Computed values

compound; symmetry; functional; result
ZrTi2 intermetallic; P6/mmm; r2SCAN meta-GGA; cell volume V (Z = 1) 58.89 Å³
Tc2B2C; P63/mmc; r2SCAN meta-GGA; "cell volume V 92.60 Å³; number of formula units Z 2"
TiCoGa5 intermetallic; P4/mmm; DFT-LDA; cell volume V (Z = 1) 100.8 Å³
barium beryllium phosphide (Ba2BeP2); Ibam; SCAN; "cell volume V 535.0 Å³; number of formula units Z 4"
In5AlSb5As; P3m1; r2SCAN meta-GGA; "cell volume V 397.1 Å³; number of atoms in the cell 12"
In2BC2; I4/mmm; optB86b-vdW; cell volume V (Z = 2) 136.2 Å³
barium zirconium tin oxide (Ba2ZrSnO6); P4/mmm; rigid-ion Morse (force field); cell volume V (Z = 1) 144.3 Å³
CuZn2 intermetallic; P2_1/m; r2SCAN+rVV10; cell volume V (12 atoms) 152.6 Å³
silver chromium telluride (AgCrTe2); P-3m1; PET-OMat-S (machine-learned potential); "cell volume V 96.24 Å³; number of formula units Z 1; volume per atom 24.06 Å³"
FeCo4Ni3 intermetallic; P-4m2; MEAM (force field); "cell volume V (Z = 1) 89.28 Å³; volume per atom 11.16 Å³"
Hg7Sn; Fm-3m; HSE12; cell volume V (32 atoms) 806.4 Å³
lutetium hafnium tantalum nitride (LuHf2Ta4N8); P2/m; r2SCAN meta-GGA; cell volume V (Z = 1) 174.6 Å³
YNb2Ge2; I4/mmm; rSCAN; "cell volume V 196.5 Å³; number of atoms in the cell 10"
Mn5O6(P2O7); P-1; r2SCAN meta-GGA; "cell volume V 286.4 Å³; number of formula units Z 1; volume per atom 14.32 Å³"
Sc2NS; R-3m; GGA-PBEsol; "cell volume V (hexagonal axes) 166.9 Å³; number of formula units Z 3"
BaPbPI; Pmm2; PBE+D3(BJ); "cell volume V (Z = 1) 186.0 Å³; volume per atom 46.49 Å³"
RhIn2; Fm-3m; DFT-LDA; "cell volume V 241.2 Å³; number of atoms in the cell 12"
gallium selenide (GaSe); I4/mcm; GGA-PBEsol; "cell volume V 355.7 Å³; number of formula units Z 8; volume per atom 22.23 Å³"
YAgPb intermetallic; P6_3/mmc; HSE06 hybrid DFT; "cell volume V 148.9 Å³; number of formula units Z 2"
cesium rubidium potassium sulfide (Cs2RbKS2); P-4m2; SCAN+rVV10; "cell volume V 241.8 Å³; number of formula units Z 1"
RbKBrI; P4/mmm; GGA-PBEsol; cell volume V (4 atoms) 168.3 Å³
strontium zirconium ruthenium oxide (Sr8Zr7RuO24); P-1; r2SCAN0; "cell volume V 538.8 Å³; number of atoms in the cell 40"
W3Rh2Pt; P3m1; mBEEF; "cell volume V (Z = 1) 88.18 Å³; volume per atom 14.70 Å³"
Li2NiMn(PO4)2; P2_1/m; r2SCAN+U; "cell volume V 288.4 Å³; number of formula units Z 2"
scandium zirconium silicide (Sc3ZrSi8); Pmm2; r2SCAN meta-GGA; "cell volume V 201.6 Å³; number of formula units Z 1"
Zr2Ni4ZnAl intermetallic; P-3m1; SevenNet-0 (machine-learned potential); "cell volume V (Z = 1) 118.3 Å³; volume per atom 14.79 Å³"
InAlBAs3; Cm; r2SCAN meta-GGA; "cell volume V 252.7 Å³; number of formula units Z 2"
silver indium arsenide (Ag2InAs); P4/nmm; r2SCAN+rVV10; "cell volume V 159.5 Å³; number of atoms in the cell 8"
uranium zirconium nitride (U4ZrN5); I4/m; r2SCAN meta-GGA; cell volume V (Z = 2) 281.0 Å³
B2 YAg; -; B3LYP; cell volume V (Z = 1) 49.88 Å³
vanadium tin sulfide (VSn2S6); P-3m1; rev-vdW-DF2; "cell volume V 190.2 Å³; number of formula units Z 1"
BiSeI; Pnma; r2SCAN meta-GGA; "cell volume V 421.0 Å³; number of formula units Z 4; volume per atom 35.09 Å³"